First-principles data

We ran r2SCAN on SrPd<sub>6</sub>Sn in P4/mmm, #123 and found that its magnetic moment is 0.00 μB per formula unit. We ran PBEsol on PbReF<sub>6</sub> in R-3, #148 (remark: another spin order may be lower) and found that its magnetic moment is 3.00 μB/formula unit. We ran r2SCAN on Pt<sub>2</sub>CuSn in I4/mmm, #139 and found that its net magnetic moment is 0.00 μB per formula unit. We ran HSE06 on BaTi6O13 in P-1 and found that its total spin moment per formula unit is 0.00 μB. When K<sub>4</sub>CrAgAs<sub>2</sub> in Imm2, #44 is calculated with r2SCAN, the total spin moment per formula unit is 0.00 μB. When GdYMnSe<sub>4</sub> in P2<sub>1</sub>, #4 is calculated with PBE+U, the net moment is 0.00 μB/formula unit. When BiRhRuO<sub>6</sub> in P2/c, #13 is calculated with r2SCAN+rVV10, the net magnetic moment is 0.00 μB/formula unit. When TaSbO<sub>4</sub> in Cc, #9 is calculated with r2SCAN, the total magnetic moment per formula unit is 0.00 μB. When SrSmIr in Cmcm is calculated with r2SCAN (remark: 4f moments left out), the magnetic moment is 0.00 μB/formula unit. We ran r2SCAN+rVV10 on Ge<sub>2</sub>SeS in P2<sub>1</sub>/m, #11 and found that its magnetic moment is 0.00 μB per formula unit. When Mn<sub>2</sub>MoGe in I4/mmm, #139 is calculated with r2SCAN, the magnetic moment is 0.00 μB/formula unit. When K<sub>2</sub>CuAgC<sub>4</sub> in P4<sub>2</sub>/mnm, #136 is calculated with r2SCAN, the total spin moment is 0.00 μB per formula unit. We ran r2SCAN on Fe3Al2Si in P-3m1 (remark: the magnetic order is undecided) and found that its total spin moment is 0.00 μB per formula unit. We ran r2SCAN on Sr<sub>2</sub>VO<sub>3</sub>F in P4/nmm, #129 (remark: another spin order may be lower) and found that its net magnetic moment is 2.00 μB per formula unit. When Y2Ag2Au in I4/mmm is calculated with r2SCAN, the magnetic moment is 0.00 μB/formula unit. When Hf2MoO6 in P21/c is calculated with r2SCAN+rVV10, the total magnetic moment is 0.00 μB/formula unit. When CsNp<sub>2</sub>S<sub>5</sub> in Immm, #71 is calculated with r2SCAN+rVV10, the total spin moment is 5.00 μB per formula unit. We ran r2SCAN on Ga<sub>3</sub>Se<sub>2</sub>S<sub>2</sub> in C2/m, #12 and found that its total magnetic moment per formula unit is 0.00 μB. We ran PBEsol on Ti<sub>2</sub>FeRuB<sub>2</sub> in Pmn2<sub>1</sub>, #31 and found that its magnetic moment is 0.00 μB per formula unit. We ran HSEsol on C15 TaV<sub>2</sub> in Fd-3m, #227 and found that its total magnetic moment is 0.47 μB per formula unit. When Fe<sub>2</sub>PtPd in Pmmm, #47 is calculated with revPBE (remark: another spin order may be lower), the magnetic moment is 6.58 μB/formula unit. When MnAu6CdAg in Cm is calculated with SOGGA (remark: another spin order may be lower), the magnetic moment is 4.20 μB per formula unit. When V<sub>2</sub>GeC MAX phase is calculated with optB88-vdW, the net magnetic moment per f.u. is 0.00 μB. We ran r2SCAN+rVV10 on CaCuSi in P6<sub>3</sub>/mmc, #194 and found that its total magnetic moment is 0.21 μB/formula unit.